Calculated properties

We ran r2SCAN meta-GGA on dinickel germanide (Ni₂Ge) (space group No. 194) (non-spin-polarized) and found that its calculated VBM–CBM gap is 0.00 eV.
When SnZn₂GeP₄ (space group No. 82) is calculated with HSE06 with spin-orbit coupling, the calculated VBM–CBM gap is 1.85 eV.
We ran HSE06 hybrid DFT on Ga₃AsTe₃ (space group No. 8) and found that its calculated VBM–CBM gap is 0.40 eV.
We ran HSE06 hybrid DFT on V4WRu (space group P4/mmm) and found that its calculated VBM–CBM gap is 0.00 eV.
We ran HSE06 hybrid DFT on Sr₅Cu₂O₈ (strontium copper oxide) (space group No. 139) and found that its calculated VBM–CBM gap is 2.03 eV.
We ran HSE06 hybrid DFT on the (100) AlB₂P₂As surface (space group No. 5) (t_film = 15.4 Å) and found that its calculated VBM–CBM gap is 1.13 eV.
When Li₂TaNbSe₆ (lithium tantalum niobium selenide) (space group No. 146) is calculated with DFT (PBEsol), the calculated VBM–CBM gap is 0.49 eV.
When Rb2AuAgSe2 (space group C2/m) is calculated with DFT (PBEsol), the calculated VBM–CBM gap is 1.47 eV.
We ran HSE06 hybrid DFT on Mg₅SeTe₄ (space group No. 119) (ε_biax = -1% in the (001) plane) and found that its calculated VBM–CBM gap is 3.06 eV.
We ran r²SCAN+U on FeGaF₆ (iron gallium fluoride) (space group No. 148) and found that its calculated VBM–CBM gap is 3.93 eV.
We ran PBEsol+SOC on Ru₂LaSi₂B (space group No. 123) and found that its calculated VBM–CBM gap is 0.00 eV.
We ran r2SCAN meta-GGA on W4Fe2Ge (space group Pnma) and found that its calculated VBM–CBM gap is 0.00 eV.